DFT results

formula & symmetry & theory & result \\
\hline
LaBi & P4/mmm & PET-OMAD-S (machine-learned potential) & cell volume 63.05 Å³; number of atoms in the cell 2; volume per atom 31.53 Å³ \\
Ni7Cu2Al5 & R-3m & GGA-PBE & cell volume (hexagonal axes, 42 atoms) 498.1 Å³ \\
39R-SiC & R3m & CHGNet 0.3.0 (machine-learned potential) & cell volume (hexagonal axes, 78 atoms) 818.5 Å³ \\
MgGe2B12 & C2/m & r2SCAN+rVV10 & cell volume 576.0 Å³; number of atoms in the cell 60 \\
In5GaSe3S3 & Cm & r2SCAN+D3(BJ) & cell volume (Z = 2) 652.8 Å³ \\
Na2AgBr3 & I4/mmm & AM05 & cell volume (12 atoms) 309.8 Å³ \\
Y4Bi2AsTe & P2/m & MACE-MPA-0 (machine-learned potential) & cell volume 234.3 Å³; number of atoms in the cell 8 \\
Nd4Si2O7Se3 & I41/amd & r²SCAN & cell volume 2127 Å³; number of atoms in the cell 128; volume per atom 16.62 Å³ \\
Mg2NiAg & Fm-3m & PET-OMAD-S (machine-learned potential) & cell volume (Z = 4) 250.6 Å³ \\
fergusonite YNbO4 & C2/c & GGA-PBEsol & cell volume 289.6 Å³; number of formula units Z 4 \\
Cu2B3S4 & P-3m1 & GGA-PBE & cell volume (18 atoms) 272.5 Å³ \\
CrSBr & Pmmn & LDA & cell volume 123.9 Å³; number of atoms in the cell 6; volume per atom 20.64 Å³ \\
Bi2Te3 & R-3m & PBE+D3(BJ) & cell volume (hexagonal axes) 501.3 Å³; number of formula units Z 3 \\
Ba3ZrTi2O9 & P4/mmm & GGA-PBEsol & cell volume 199.1 Å³; number of atoms in the cell 15; volume per atom 13.27 Å³ \\
LaIrPdGe2 & P4/nmm & r²SCAN & cell volume (10 atoms) 191.9 Å³ \\
AgBC4N4 & P-43m & GGA-PBEsol & cell volume 183.7 Å³; number of atoms in the cell 10; volume per atom 18.37 Å³ \\